Computed values

compound & symmetry & method & remark & result \\
\hline
CaTa3ON5 & Cmcm & r2SCAN & - & total magnetic moment per formula unit 0.00 μB \\
CeSn & I41/amd & PBEsol & another spin order may be lower & magnetic moment per formula unit 0.56 μB \\
Al2TaO5 & P-1 & r2SCAN & - & net magnetic moment 0.00 μB per formula unit \\
FeNi5Pd2 & I4/mmm & r2SCAN & - & total spin moment per formula unit 7.19 μB \\